DFT-r2SCAN predicts that K₃Sc₂PuS₆ [C2/m] has a calculated band gap of 1.01 eV.
HISS+SOC predicts that In₆AlAs₆Sb [R3m] (2 GPa) has a calculated band gap of 0.20 eV.
DFT-HSE06 gives Ca₂FePbO₆ [I4/m] (lattice fixed to that of Sr₂FePbO₆) a calculated band gap of 0.00 eV.
DFT-HSE06 predicts that Rb₃PmSm₂S₆ [C2/m] (remark: 4f levels left out) has a calculated band gap of 3.14 eV.